AgZnGaSe3 (Cc) by r2SCAN meta-GGA → B0 59 GPa
chalcopyrite TlAgSe2 (I-42d) by r2SCAN+rVV10 → B0 49 GPa
LaYAg2Sn2 (P3m1, No. 156) by r2SCAN meta-GGA → B0 72 GPa
LaCo2As2 (I4/mmm, No. 139) by DFT (PBEsol) → B0 111 GPa
InGaS2 (R3m, No. 160) by r2SCAN+rVV10 → B0 33 GPa
SmAcBe2O5 (P21/c) by r2SCAN meta-GGA → B0 142 GPa
Nb3Mo2Ir (Cmmm) by r2SCAN meta-GGA → B0 241 GPa
CoNiGa2 (P4/mmm) by r2SCAN meta-GGA → B0 175 GPa
W2IrRh3Al2 (Cmcm) by DFT (PBEsol) → B0 273 GPa
BaPdAu2 (R-3m) by DFT (PBEsol) → B0 61 GPa
Sc2Mg3In (Fmmm, No. 69) by r2SCAN meta-GGA → B0 54 GPa
Ti2ZnAl3 (Cmmm, No. 65) by DFT (PBEsol) → B0 115 GPa
Ca3AuAl3Ge2 (P-62m, No. 189) by r2SCAN meta-GGA → B0 69 GPa
FeP5O15 (P21/m) by r2SCAN+U+rVV10 → B0 31 GPa
AlInGa3P5 (Cm) by MACE-MPA-0+D3(BJ) (machine-learned potential) → B0 85 GPa
LaNi4As2 (R-3m, No. 166) by r2SCAN meta-GGA → B0 140 GPa